Computed values

formula; space group; functional; remark; ScTiFe4–ScTiRe4 mixing energy (F-43m endmembers as reference) [meV per atom]
ScTiFe2Re2; Imm2; HSE06 hybrid DFT; doubtful: it includes the strain energy of another functional's geometry; 34.00